First-principles data

At the DFT-PBEsol level, B2SbAs (P-4m2) shows a conventional cell volume (Z = 1) of 62.89 Å³.
According to DFT-PBE, Au3Cu3Sn2 (R-3m) has a unit-cell volume (hexagonal axes, Z = 3) of 416.4 Å³.
According to rev-vdW-DF2, NaYbP2S6 (P-1) has a cell volume of 442.4 Å³, a number of atoms in the cell of 20 and a volume per atom of 22.12 Å³.
According to DFT-PBEsol, OsSbSe (P21/c) has a volume of the conventional unit cell (Z = 4) of 236.5 Å³.
At the rev-vdW-DF2 level, LiOCN (R3m) shows a cell volume V (hexagonal axes) of 129.7 Å³ and a number of formula units Z of 3.
According to DFT (r2SCAN), RbHg2 (Imma) has a cell volume V (Z = 4) of 417.0 Å³ and a volume per atom of 34.75 Å³.
According to rev-vdW-DF2, ordered W0.5Mo0.5SeTe (P3m1) has a unit-cell volume of 137.2 Å³ and a number of atoms in the cell of 6.
At the rSCAN level, BaSrIn (F-43m) shows a conventional cell volume (12 atoms) of 572.1 Å³.
According to rVV10, B2 CsAu has a cell volume of 76.42 Å³, a number of atoms in the cell of 2 and a volume per atom of 38.21 Å³.
At the EAM (force field) level, PtCuAl (P-3m1) shows a unit cell volume of 81.30 Å³, a number of formula units Z of 2 and a volume per atom of 13.55 Å³.
According to rigid-ion Morse (force field), GeO2 (R32) has a volume of the conventional unit cell (hexagonal axes, Z = 9) of 547.3 Å³.
At the DFT (r2SCAN) level, RbBaGdH6 (Imm2) shows a unit-cell volume of 324.2 Å³ and a number of formula units Z of 2.
According to DFT (r2SCAN), Co6ZnGa5 (Cmmm) has a unit cell volume of 279.8 Å³, a number of atoms in the cell of 24 and a volume per atom of 11.66 Å³.
At the DFT (r2SCAN) level, Sc2CoSi2 (P4/mbm) shows a unit cell volume of 157.6 Å³, a number of atoms in the cell of 10 and a volume per atom of 15.76 Å³.
At the HSEsol level, InTeS (P21/c) shows a cell volume of 323.8 Å³ and a number of atoms in the cell of 12.
According to DFT (r2SCAN), ordered CaHf0.5Ti0.5O3 (R3) has a cell volume (hexagonal axes) of 383.1 Å³ and a number of atoms in the cell of 30.